r2SCAN with hybrid band edges gives a Sr0.7Ta0.3O1.45/GaN gate stack (remark: a learned potential made the glass) a hole barrier of 0.826 eV.
r2SCAN+rVV10 with HSE06 band edges predicts that Pnnm RuAs2(010) on Cm ScAl3N4(010) [wurtzite (11-20)] has a valence offset (film less substrate) of 1.53 eV and a conduction offset (film less substrate) of -2.51 eV.
r2SCAN gives Ag2MgSnS4 in I-4, #82 a band gap's slope at 300 K (by vibrations at a fixed lattice) of -0.28 meV/K, a band gap's zero point shift (by vibrations at a fixed lattice) of -92 meV and a band gap's shift at 300 K (by vibrations at a fixed lattice) of -135 meV.
r2SCAN gives CaFe2AsN in Cmcm, #63 a states at the Fermi level per eV per atom of its element (Ca 3d) of 0.017, a states at the Fermi level per eV per atom of its element (Fe 3d) of 0.12, a states at the Fermi level per eV per atom of its element (As 4s) of 0.002, a states at the Fermi level per eV per atom of its element (As 4p) of 0.014 and a states at the Fermi level per eV per atom of its element (N 2p) of 0.026.
r2SCAN predicts that Li3AlGeO5 in Pna2_1, #33 has an electron Frohlich coupling of 1.79, an electron polaron binding of 160 meV, an electron polaron mass of 0.72 m_e and a mean longitudinal polar phonon of 87 meV.
r2SCAN gives Hf2MoC3 in P-3m1, #164 a quadrupole coupling size (Mo) of 3.85 MHz and a highest NQR line (Mo) of 1.16 MHz.
r2SCAN+rVV10 predicts that CrGeTe2 in P4/mmm has a net moment of 1.0 μB per atom.
r2SCAN gives Pd2AuGaO5 in P2/m, #10 an energy of formation of -0.8 eV per atom.
HSE06 predicts that Ta3O2 in Aem2, #39 has a computed band gap with spin-orbit coupling of 0.00 eV.
r2SCAN gives Ca8In2Ga in C2/m, #12 a quadrupole coupling size (Ga) of 11.0 MHz and a highest NQR line (Ga) of 5.61 MHz.
PBEsol+DMFT gives Pb on the Cr site (site 2 of 2) in Cr4GeSe8 in R-3m, #166 (1-in-8 replacement) a largest lasting moment of a d shell in the paramagnet of 3.440 μB and a largest instantaneous moment of a d shell of 3.642 μB.
LDA predicts that InSbSSe2 in P3m1, #156 has a computed band gap of 0.2 eV.